r2SCAN predicts that Ni2Ta2O7 (space group Ima2) has a net moment per formula unit of 0.00 μB.

r2SCAN+U gives VBrCl (space group I4<sub>1</sub>md) a net moment per formula unit of 0.00 μB.

PBE+D3 gives Ho-211 (BaHo<sub>2</sub>CuO<sub>5</sub>) (remark: in its own antiferromagnetic order; 4f moments left out) a net moment per formula unit of 0.00 μB.

r2SCAN+rVV10 predicts that RbIn<sub>2</sub>As<sub>2</sub> (space group P6<sub>3</sub>/mmc) has a net moment per formula unit of 0.00 μB.

r2SCAN predicts that NaCuS (space group P6<sub>3</sub>/mmc) has a net moment per formula unit of 0.00 μB.

r2SCAN predicts that Ho6ScSe8 (space group Fm-3m) (remark: 4f moments left out) has a net moment per formula unit of 0.00 μB.

r2SCAN gives ZnBe2Te3 (space group Imm2) a net moment per formula unit of 0.00 μB.

r2SCAN gives TlRh<sub>2</sub>O<sub>4</sub> (space group R-3m) a net moment per formula unit of 0.00 μB.

r2SCAN predicts that ZrCuSn<sub>2</sub> (space group P4/nmm) has a net moment per formula unit of 0.00 μB.

r2SCAN predicts that In3Te4 (space group C2/m) has a net moment per formula unit of 0.00 μB.

PBEsol gives tetrataenite (NiFe) a net moment per formula unit of 3.15 μB.

TASK gives Cu2MnSiSe4 (space group I-42m) (remark: other calculations of this phase find no net moment) a net moment per formula unit of 5.00 μB.